First-principles data

formula; symmetry; method; remark; result
Tl3Sr2BiO8; R3m; DFT-r2SCAN; -; unit cell volume (hexagonal axes, 42 atoms) 719.5 Å³
Lu2Ni3B6; Cmmm; DFT-r2SCAN; -; "unit cell volume 221.1 Å³; number of formula units Z 2; volume per atom 10.05 Å³"
Ge2SiN4; P21/m; MACE-MPA-0 (machine-learned potential); -; unit cell volume (Z = 2) 167.0 Å³
CsAg2TiCl8; P-1; r²SCAN+rVV10; -; "unit cell volume (12 atoms) 323.6 Å³; volume per atom 26.97 Å³"
Cs5Pt4In; I-4; DFT-r2SCAN; -; "unit cell volume 776.8 Å³; number of atoms in the cell 20"
MoCrO4; Cmm2; MACE-MPA-0 (machine-learned potential); doubtful: it relaxed to a cell whose proportions differ from the given one's by over 8%; "unit cell volume (12 atoms) 133.9 Å³; volume per atom 11.15 Å³"
WCl3; Immm; r²SCAN+U+rVV10; -; unit cell volume (Z = 2) 189.5 Å³
Co2NiSi6; P-3m1; PET-OMat-S (machine-learned potential); -; "unit cell volume (Z = 1) 116.0 Å³; volume per atom 12.89 Å³"
Ca2Rh3Zn; R-3m; MS-B86bl; -; "unit cell volume (hexagonal axes, Z = 3) 323.2 Å³; volume per atom 17.95 Å³"
La2NOCl; P3m1; SG4; -; unit cell volume (5 atoms) 101.3 Å³
Nb2Al3; Cmcm; DFT-PBEsol; -; "unit cell volume (Z = 4) 324.1 Å³; volume per atom 16.21 Å³"
Lu3TaO7; P21/c; DFT-r2SCAN; -; "unit cell volume 558.8 Å³; number of atoms in the cell 44"
Sc2Se3; C2/m; r²SCAN+rVV10; -; "unit cell volume 475.4 Å³; number of atoms in the cell 20; volume per atom 23.77 Å³"
Zr3Mo3C2N4; P3m1; DFT-PBE; -; unit cell volume (Z = 1) 139.4 Å³
BaRhIrSi2; I-4m2; DFT-r2SCAN; -; "unit cell volume 205.8 Å³; number of atoms in the cell 10"
P; R-3m; rVV10; -; "unit cell volume (hexagonal axes) 617.0 Å³; number of atoms in the cell 24; volume per atom 25.71 Å³"